DFT results

When ZrIrPtNi in Pmmm is calculated with LDA, the unit cell volume (Z = 1) is 57.87 Å³. We ran PBEsol on InGaP2 in Pmn21 and found that its unit cell volume is 180.8 Å³ and its number of formula units Z is 2. When Sc2PN in P4/mmm is calculated with LDA, the unit cell volume is 57.51 Å³ and the number of formula units Z is 1. We ran SevenNet-l3i5 (machine-learned potential) on RbYS2 in R-3m and found that its unit cell volume (hexagonal axes) is 333.3 Å³, its number of formula units Z is 3 and its volume per atom is 27.78 Å³. When InGa3AlN5 in R3m is calculated with PET-OMat-S (machine-learned potential), the unit cell volume (hexagonal axes) is 370.6 Å³ and the number of formula units Z is 3. We ran MACE-MPA-0 (machine-learned potential) on Ag9Zn2 in C2/m and found that its unit cell volume is 383.3 Å³ and its number of atoms in the cell is 22. We ran r2SCAN on ZrNbWC3 in P3m1 and found that its unit cell volume (Z = 1) is 68.71 Å³. We ran r2SCAN+rVV10 on TiCl2 in Fmm2 and found that its unit cell volume is 231.0 Å³ and its number of formula units Z is 4. When fluorite CdF2 in Fm-3m is calculated with rVV10, the unit cell volume (12 atoms) is 162.7 Å³. We ran BLYP on eta-carbide-type Ti4Ni2O and found that its unit cell volume is 1503 Å³, its number of formula units Z is 16 and its volume per atom is 13.42 Å³. When YAu3S3 in Fddd is calculated with r2SCAN+rVV10, the unit cell volume is 2510 Å³ and the number of atoms in the cell is 112. We ran HSE06 on NaCl-type SnTe and found that its unit cell volume (8 atoms) is 256.6 Å³ and its volume per atom is 32.08 Å³. When MnPt4Cu3 in Pmmm is calculated with r2SCAN, the unit cell volume (Z = 1) is 110.3 Å³ and the volume per atom is 13.78 Å³. When Nb3SiN in Cmcm is calculated with MACE-MPA-0 (machine-learned potential), the unit cell volume (Z = 4) is 280.8 Å³ and the volume per atom is 14.04 Å³. We ran PBEsol on BaRhPtIn2 in P4/nmm and found that its unit cell volume (Z = 2) is 233.4 Å³. We ran RPBE+D3 on Mg3ZnO4 in R-3m and found that its unit cell volume (hexagonal axes) is 233.7 Å³ and its number of formula units Z is 3. When cubic perovskite SrTiO3 is calculated with CHGNet 0.3.0 (machine-learned potential), the unit cell volume (5 atoms) is 61.35 Å³. We ran PBEsol on Mg3IrAu2 in P4/mmm and found that its unit cell volume (6 atoms) is 98.07 Å³. We ran r2SCAN on ordered Sr0.5Ca0.5Te in P4/mmm and found that its unit cell volume is 140.8 Å³ and its number of atoms in the cell is 4. When Be2PbSiP4 in I-4 is calculated with r2SCAN+rVV10, the unit cell volume is 296.8 Å³, the number of formula units Z is 2 and the volume per atom is 18.55 Å³. When Ta2Cu3 in I4/mmm is calculated with EAM (force field), the unit cell volume is 137.4 Å³ and the number of formula units Z is 2. When TiMoN2 in P63/mmc is calculated with AM05, the unit cell volume (8 atoms) is 77.02 Å³. When KSbCl6 in C2/c is calculated with r2SCAN+rVV10, the unit cell volume is 916.8 Å³ and the number of formula units Z is 4. When BaCrO3 in P63/mmc is calculated with r2SCAN+rVV10, the unit cell volume (Z = 2) is 134.6 Å³ and the volume per atom is 13.46 Å³. We ran PBEsol on IrB in Cmcm and found that its unit cell volume is 89.20 Å³ and its number of formula units Z is 4. When CdGeN2 in I-42d is calculated with r2SCAN, the unit cell volume is 210.2 Å³ and the number of formula units Z is 4. When Mg2Y2LuIn in P-3m1 is calculated with r2SCAN, the unit cell volume (Z = 1) is 157.9 Å³. We ran MACE-MPA-0 (machine-learned potential) on InTaO4 in P-4m2 and found that its unit cell volume (Z = 1) is 69.53 Å³. When SrCaTi2O6 in P4/mmm is calculated with PBEsol, the unit cell volume is 115.6 Å³ and the number of formula units Z is 1. When C15H10O2 in P-1 is calculated with LDA, the unit cell volume (54 atoms) is 464.1 Å³. When CrNb2CN2 in I4/mmm is calculated with PBEsol, the unit cell volume is 122.1 Å³ and the number of formula units Z is 2. When LiCd2InS4 in I-42m is calculated with HISS, the unit cell volume (16 atoms) is 380.7 Å³.